{"compound": "trigonal Ni2Al5Te2", "space_group": "P-3m1", "method": "r2SCAN+rVV10", "volume [Å^3/atom]": 19.7}